DFT results

With PBEsol, we obtain for YLuV2O8 (I-4m2) an electron band mass of 1.10 mₑ.

With r²SCAN+rVV10, we obtain for RbSrNbSe4 (No. 11) an electron band mass of 1.30 mₑ.

With v2-sregTM, we obtain for Ca2ZnO3 (No. 164) an electron band mass of 0.38 mₑ.

Calculations on Rb2NaZn2F7 (I4/mmm) with r2SCAN yield an electron band mass of 0.49 mₑ.

Calculations on Li2CdGeSe2S2 (No. 1) with PBEsol yield an electron band mass of 0.30 mₑ.

Calculations on MnWO4 (P2/c) with r2SCAN (remark: not the ground state; doubtful) yield an electron band mass of 2.48 mₑ.

Calculations on NaTlO2 (No. 160) with PBEsol yield an electron band mass of 0.23 mₑ.

With PBEsol, we obtain for ordered K0.5Na0.5ZnAs (No. 164) an electron band mass of 0.05 mₑ.

With PBEsol+D3, we obtain for BPH5Br (No. 36) an electron band mass of 1.52 mₑ.

With r2SCAN, we obtain for TlCdBiCl6 (No. 149) (remark: doubtful) an electron band mass of 1.11 mₑ.

With r²SCAN+rVV10, we obtain for Sr2ScAlSe5 (No. 36) an electron band mass of 0.63 mₑ.

With PBEsol, we obtain for KGaC2O6 (R-3) an electron band mass of 1.06 mₑ.

Calculations on barium perrhenate (No. 164) with r²SCAN+rVV10 yield an electron band mass of 1.70 mₑ.

Calculations on hexagonal lanthanum oxide (No. 164) (-1% [11-20] uniaxial strain) with BLYP (remark: doubtful) yield an electron band mass of 1.44 mₑ.

Calculations on K2Mg2AsBi (No. 99) with r2SCAN yield an electron band mass of 0.14 mₑ.

With PBEsol, we obtain for ordered Sc0.5Al1.5BN3 (No. 156) (pressurized to 10 GPa) an electron band mass of 0.92 mₑ.